Calculated properties

With r2SCAN+rVV10, we obtain for PdSnS₄ in C2/m, no. 12 a band center ε_3p − E_VBM of occupied S states of -2.85 eV.
With r²SCAN, we obtain for Na₂NpTiS₄ in P2/m, no. 10 a band center ε_3p − E_VBM of occupied S states of -3.64 eV.
With r²SCAN, we obtain for PbIr4S8 in C2 a band center ε_3p − E_VBM of occupied S states of -4.30 eV.
Calculations on K₃NaCe₂S₆ in C2/m, no. 12 with r2SCAN+rVV10 yield a band center ε_3p − E_VBM of occupied S states of -0.90 eV.
Calculations on Ba₂ZnZrSe₅ in Cmc2₁, no. 36 with r2SCAN+rVV10 yield a band center ε_4p − E_VBM of occupied Se states of -1.94 eV.
Calculations on IrSb₃S₆ in P2₁/m, no. 11 with r2SCAN+rVV10 yield a band center ε_3p − E_VBM of occupied S states of -3.71 eV.
With r²SCAN, we obtain for TlCr₃Se₅ in C2/m, no. 12 a band center ε_4p − E_VBM of occupied Se states of -2.99 eV.
With r2SCAN+rVV10, we obtain for LiScTeSe in P3m1, no. 156 a band center ε_4p − E_VBM of occupied Se states of -2.61 eV.
Calculations on Cs₃GeSe₃ in C2/m, no. 12 with r2SCAN+rVV10 yield a band center ε_4p − E_VBM of occupied Se states of -1.28 eV.
Calculations on CaAgBiS₃ in P2₁/m, no. 11 with r²SCAN yield a band center ε_3p − E_VBM of occupied S states of -2.55 eV.
With r2SCAN+rVV10, we obtain for RbCrP2Se5S2 in C2 a band center ε_4p − E_VBM of occupied Se states of -2.39 eV, a S 3p electron count per atom (filled states) of 4.6 and a band center ε_3p − E_VBM of occupied S states of -2.79 eV.
With r²SCAN, we obtain for Ag2CuPSe4 in I-4 a band center ε_4p − E_VBM of occupied Se states of -3.33 eV.